First-principles data

r2SCAN gives C$_2$Cr$_2$La (I4/mmm, no. 139) (remark: The state that began with all its spins parallel has moments of quite other sizes, and lies 66 meV per spin above this order in r2SCAN, which is far less than in the model. So its spins don't follow the model, and none of these values can be relied on) a mean local plus induced spin moment per Cr atom of 1.17 μ_B. r²SCAN+U+rVV10 predicts that Cl$_6$InKV (P$\bar{3}$1c, no. 163) has a mean local plus induced spin moment per V atom of 3 μ_B. r²SCAN+U gives AsCuEu (P6$_3$/mmc, no. 194) a mean local plus induced spin moment per Eu atom of 7 μ_B. r2SCAN predicts that Co$_2$HfZn (Fm$\bar{3}$m, no. 225) (remark: The state that began with all its spins parallel has lost its moments, and lies 68 meV per spin above this order in r2SCAN, which is far less than parallel spins do in the model. So its spins don't follow the model, and none of these values can be relied on) has a mean local plus induced spin moment per Co atom of 0.75 μ_B. r2SCAN gives Al$_5$FeY (P4/mmm, no. 123) a mean local plus induced spin moment per Fe atom of 1.28 μ_B. r2SCAN predicts that Ba$_2$O$_6$RhZr (Fm$\bar{3}$m, no. 225) has a mean local plus induced spin moment per Rh atom of 1 μ_B. r2SCAN gives Rb2KCu2Cl7 (I4/mmm, No. 139) a mean local plus induced spin moment per Cu atom of 0.61 μ_B. r2SCAN gives SrMoO$_3$ (strontium molybdate(IV)) (P4/mmm, no. 123) a mean local plus induced spin moment per Mo atom of 1.51 μ_B. r2SCAN predicts that MnSb$_2$Ti$_6$ (P$\bar{6}$2m, no. 189) has a mean local plus induced spin moment per Mn atom of 2.53 μ_B. r2SCAN gives Y2ScGe2 (P4/mbm) a mean local plus induced spin moment per Sc atom of 0.57 μ_B. r2SCAN gives CuFr$_4$O$_7$Si$_2$ (P$\bar{1}$, no. 2) a mean local plus induced spin moment per Cu atom of 1 μ_B. r²SCAN+U gives SnNbMoO6 (P42nm) a mean local plus induced spin moment per Mo atom of 3 μ_B. r2SCAN predicts that stannite Cu2MnSnS4 (I-42m) has a mean local plus induced spin moment per Mn atom of 5 μ_B. r2SCAN predicts that RuO$_2$ (ruthenium dioxide) (Pa$\bar{3}$, no. 205) (remark: The state that began with all its spins parallel has lost its moments, and lies 5.9 meV per spin above this order in r2SCAN, which is far less than parallel spins do in the model. So its spins don't follow the model, and none of these values can be relied on) has a mean local plus induced spin moment per Ru atom of 0.77 μ_B. r2SCAN gives Ti$_4$VZn (C2/m, no. 12) a mean local plus induced spin moment per V atom of 3.45 μ_B. r²SCAN+U gives IrLa$_2$NiO$_6$ (P2$_1$/c, no. 14) a mean local plus induced spin moment per Ni atom of 2 μ_B and a mean local plus induced spin moment per Ir atom of 1 μ_B. r²SCAN+U predicts that EuGeLi$_2$S$_4$ (I$\bar{4}$2m, no. 121) has a mean local plus induced spin moment per Eu atom of 6.99 μ_B. r²SCAN+U predicts that Ba3CoSb2O9 (P-3m1) has a mean local plus induced spin moment per Co atom of 3 μ_B. r2SCAN predicts that In$_3$MoO$_7$ (P2$_1$, no. 4) has a mean local plus induced spin moment per Mo atom of 0.99 μ_B. r2SCAN predicts that Ba$_2$MnO$_{22}$Sr$_6$Ti$_7$ (Cmm2, no. 35) has a mean local plus induced spin moment per Mn atom of 4.74 μ_B. r²SCAN+U gives BaMnO4 (P212121) a mean local plus induced spin moment per Mn atom of 1 μ_B. r2SCAN predicts that AlCr$_2$Fe (F$\bar{4}$3m, no. 216) has a mean local plus induced spin moment per Fe atom of 0.69 μ_B. r2SCAN predicts that PdIrTeO6 (P-31c) has a mean local plus induced spin moment per Pd atom of 1.47 μ_B and a mean local plus induced spin moment per Ir atom of 0.47 μ_B. r2SCAN predicts that Cr$_2$O$_7$Zr (Pnnm, no. 58) has a mean local plus induced spin moment per Cr atom of 1 μ_B. r²SCAN+U gives Co$_2$F$_6$Sr (P$\bar{3}$1m, no. 162) a mean local plus induced spin moment per Co atom of 3 μ_B. r²SCAN+U predicts that BiMnO$_6$W (Cc, no. 9) has a mean local plus induced spin moment per Mn atom of 4 μ_B. r²SCAN+U+rVV10 predicts that Cl$_5$CuK$_2$Mn (Cmc2$_1$, no. 36) has a mean local plus induced spin moment per Mn atom of 5 μ_B. r²SCAN+U predicts that CdF$_9$Fe$_2$Tl$_3$ (C2, no. 5) has a mean local plus induced spin moment per Fe atom of 4 μ_B. r²SCAN+U gives FeNaO$_8$Se$_2$ (C2/m, no. 12) a mean local plus induced spin moment per Fe atom of 5 μ_B. r2SCAN gives CuNiSe$_2$ (Pc, no. 7) a mean local plus induced spin moment per Ni atom of 0.58 μ_B. r2SCAN gives Ba$_2$InO$_6$Zr (Fm$\bar{3}$m, no. 225) a mean local plus induced spin moment per O atom of 0.17 μ_B. r²SCAN+U predicts that Ca$_2$CuO$_6$W (P2$_1$/c, no. 14) has a mean local plus induced spin moment per Cu atom of 1 μ_B.